Simulation summary

Calculations on Y₂RhSi₃ in No. 191 with r²SCAN yield an ε″ (interband, 3 eV) of 13 and an ε″ (interband, 5 eV) of 8.8. With r²SCAN, we obtain for MnNiPtIn in No. 216 an ε″ (interband, 0.5 eV) of 25, an ε″ (interband, 0.75 eV) of 15, an ε″ (interband, 1 eV) of 9.4, an ε″ (interband, 1.25 eV) of 9.5, an ε″ (interband, 1.5 eV) of 9.6 and an ε″ (interband, 2 eV) of 11. Calculations on NbWMo₂ in No. 123 with r²SCAN yield an ε″ (interband, 3 eV) of 22 and an ε″ (interband, 5 eV) of 22. Calculations on YGa₂Sn in No. 123 with r²SCAN yield an ε″ (interband, 0.5 eV) of 76, an ε″ (interband, 0.75 eV) of 48, an ε″ (interband, 1 eV) of 34, an ε″ (interband, 1.25 eV) of 34, an ε″ (interband, 1.5 eV) of 32 and an ε″ (interband, 2 eV) of 28. With r²SCAN+U, we obtain for BaNdCo₂O₅ in No. 123 an ε″ (interband, 3 eV) of 1.5 and an ε″ (interband, 5 eV) of 1.5. With r²SCAN, we obtain for YCu₂GeSi in No. 107 an ε″ (interband, 3 eV) of 14 and an ε″ (interband, 5 eV) of 9.3. With r²SCAN, we obtain for ScCo₄Zn in No. 216 an ε″ (interband, 0.5 eV) of 74, an ε″ (interband, 0.75 eV) of 75, an ε″ (interband, 1 eV) of 54, an ε″ (interband, 1.25 eV) of 31, an ε″ (interband, 1.5 eV) of 32 and an ε″ (interband, 2 eV) of 19. Calculations on ZrTaAu in No. 129 with r²SCAN yield an ε″ (interband, 3 eV) of 20 and an ε″ (interband, 5 eV) of 14. Calculations on Zr₅Si₂Sb in No. 140 with r²SCAN yield an ε″ (interband, 0.5 eV) of 67, an ε″ (interband, 0.75 eV) of 42, an ε″ (interband, 1 eV) of 26, an ε″ (interband, 1.25 eV) of 19, an ε″ (interband, 1.5 eV) of 19 and an ε″ (interband, 2 eV) of 15. Calculations on YFeSi₃ in No. 107 with r²SCAN yield an ε″ (interband, 0.5 eV) of 18, an ε″ (interband, 0.75 eV) of 27, an ε″ (interband, 1 eV) of 32, an ε″ (interband, 1.25 eV) of 26, an ε″ (interband, 1.5 eV) of 26 and an ε″ (interband, 2 eV) of 28. Calculations on ScMg₂Zr in No. 99 with r²SCAN yield an ε″ (interband, 0.5 eV) of 48, an ε″ (interband, 0.75 eV) of 48, an ε″ (interband, 1 eV) of 41, an ε″ (interband, 1.25 eV) of 46, an ε″ (interband, 1.5 eV) of 30 and an ε″ (interband, 2 eV) of 25. Calculations on ScPt₃Al₂ in No. 194 with r²SCAN yield an ε″ (interband, 3 eV) of 12 and an ε″ (interband, 5 eV) of 10. With r²SCAN, we obtain for Nb₃O in No. 167 an ε″ (interband, 3 eV) of 22 and an ε″ (interband, 5 eV) of 10. With r²SCAN+rVV10, we obtain for LaCu₂Sb₂O₄S₂ in No. 139 an ε″ (interband, 3 eV) of 3.3 and an ε″ (interband, 5 eV) of 4.4. With r²SCAN, we obtain for ScRu in No. 74 an ε″ (interband, 0.5 eV) of 44, an ε″ (interband, 0.75 eV) of 34, an ε″ (interband, 1 eV) of 36, an ε″ (interband, 1.25 eV) of 37, an ε″ (interband, 1.5 eV) of 34 and an ε″ (interband, 2 eV) of 23. With r²SCAN+U, we obtain for SrBiMn2O6 in I4mm an ε″ (interband, 0.5 eV) of 3.4, an ε″ (interband, 0.75 eV) of 3.3, an ε″ (interband, 1 eV) of 3.1, an ε″ (interband, 1.25 eV) of 3.0, an ε″ (interband, 1.5 eV) of 3.1 and an ε″ (interband, 2 eV) of 3.5. Calculations on GdZnTl in No. 194 with r²SCAN yield an ε″ (interband, 3 eV) of 14 and an ε″ (interband, 5 eV) of 8.9. Calculations on RhIn3 in Pnma with r²SCAN yield an ε″ (interband, 0.5 eV) of 64, an ε″ (interband, 0.75 eV) of 39, an ε″ (interband, 1 eV) of 29, an ε″ (interband, 1.25 eV) of 22, an ε″ (interband, 1.5 eV) of 23 and an ε″ (interband, 2 eV) of 25. Calculations on Pt₂InSn₂ in No. 194 with r²SCAN yield an ε″ (interband, 3 eV) of 17 and an ε″ (interband, 5 eV) of 6.9. With r²SCAN, we obtain for La₅CO₄ in No. 71 an ε″ (interband, 0.5 eV) of 24, an ε″ (interband, 0.75 eV) of 12, an ε″ (interband, 1 eV) of 6.2, an ε″ (interband, 1.25 eV) of 3.9, an ε″ (interband, 1.5 eV) of 3.4 and an ε″ (interband, 2 eV) of 3.3. With r²SCAN, we obtain for HfNb in No. 11 an ε″ (interband, 3 eV) of 15 and an ε″ (interband, 5 eV) of 12. With r²SCAN, we obtain for La₅Mg in No. 123 an ε″ (interband, 3 eV) of 8.4 and an ε″ (interband, 5 eV) of 2.8. Calculations on Rh₂AuSi₄ in No. 166 with r²SCAN yield an ε″ (interband, 0.5 eV) of 42, an ε″ (interband, 0.75 eV) of 30, an ε″ (interband, 1 eV) of 19, an ε″ (interband, 1.25 eV) of 14, an ε″ (interband, 1.5 eV) of 13 and an ε″ (interband, 2 eV) of 9.0. With r²SCAN, we obtain for YNi₂Sn₂ in No. 129 an ε″ (interband, 3 eV) of 12 and an ε″ (interband, 5 eV) of 9.1.